DFT results

monoclinic Cu3InO6Y2 in C2/m, no. 12 by LDA+U (remark: doubtful: it includes the strain energy of another functional's geometry) -> energy relative to the composition-weighted average of YCuO2 and InCuO2 in their R-3m forms 27.05 meV per atom